Simulation summary

LiHgBi intermetallic (Cmcm); r2SCAN+rVV10; density of states within about 0.2 eV of the Fermi energy: 0.383 states/eV per atom
C1 Hf1 N3 Ta3 (Pm-3m), on the lattice of HfZr3CN3; r2SCAN-L; density of states within about 0.2 eV of the Fermi energy: 0.472 states/eV per atom
CoCu3Al intermetallic (I4mm), (110)-oriented surface, 7.5 Å film; LDA; density of states within about 0.2 eV of the Fermi energy: 0.824 states/eV per atom; spin polarisation near the Fermi level: -49.25 %; maximum spin magnetic moment on a single atom: 1.626 μB
AlB2 (aluminum diboride) (P6/mmm); LDA; density of states within about 0.2 eV of the Fermi energy: 0.120 states/eV per atom
Pt7In3 intermetallic (C2/m), +0.8% uniaxial strain along [010]; AM05; density of states within about 0.2 eV of the Fermi energy: 0.557 states/eV per atom
Ti2Nb3Ru5 intermetallic (P4/mmm), +4.5% shear strain between [001] and [110]; HISS; density of states within about 0.2 eV of the Fermi energy: 0.453 states/eV per atom; energy difference ΔE with respect to the unstrained lattice: 10.41 meV atom⁻¹; τ_shear: 4.859 GPa
SrCa2Au3 intermetallic (P4/mmm), (101)-oriented surface, 3.4 Å film; r2SCAN; density of states within about 0.2 eV of the Fermi energy: 0.657 states/eV per atom
Ca2Al3 intermetallic (Fdd2), (100)-oriented surface, 10.1 Å film; r2SCAN; density of states within about 0.2 eV of the Fermi energy: 0.652 states/eV per atom